DFT results

At the r2SCAN level, MgCu₂Ga (space group C2/m) shows a conventional cell volume of 111.5 Å³ and a number of formula units Z of 2.

According to HSE06+D3, C12H8N4S2 (space group P21/c) has a cell volume V (Z = 2) of 561.6 Å³.

According to PET-OMat-S (machine-learned potential), NaTh3 (space group Pm-3m) has a volume of the unit cell (4 atoms) of 128.3 Å³.

At the PBE level, Li₃Pb (space group Fm3̄m) shows a unit cell volume (16 atoms) of 300.8 Å³.

At the PBEsol level, ordered CsSrAs₀.₅Sb₀.₅ (space group P4mm) shows a conventional cell volume of 257.6 Å³, a number of atoms in the cell of 6 and a volume per atom of 42.94 Å³.

At the PBEsol level, Ag₂MgZn₃ (space group Cmcm) shows a unit cell volume of 377.7 Å³ and a number of formula units Z of 4.

According to r2SCAN+rVV10, SrAuBi (space group P6₃mc) has a volume of the unit cell (6 atoms) of 174.8 Å³ and a volume per atom of 29.14 Å³.

At the PBE level, Co₃Sb₄O₆F₆ (space group I4̄3m) shows a unit-cell volume of 567.0 Å³ and a number of formula units Z of 2.